Simulation summary

[HISS] MgCdZn2Se4 in Cm, (010) surface, 8.2 Å film: computed band gap E_g = 3.27 eV